Simulation summary

r²SCAN+U predicts that RbFeP$_{2}$O$_{7}$ (space group P2$_{1}$/c, #14) has a principal EFG component V$_{zz}$ at the Rb site of -3.60 ×10²¹ V/m², a (V$_{xx}$ − V$_{yy}$)/V$_{zz}$ at the Rb site of 0.54, a magnitude of the Rb quadrupole coupling constant of 11.6 MHz, a highest ν$_{NQR}$(Rb) of 6.09 MHz, a principal EFG component V$_{zz}$ at the Fe site of 1.07 ×10²¹ V/m² and a (V$_{xx}$ − V$_{yy}$)/V$_{zz}$ at the Fe site of 0.31.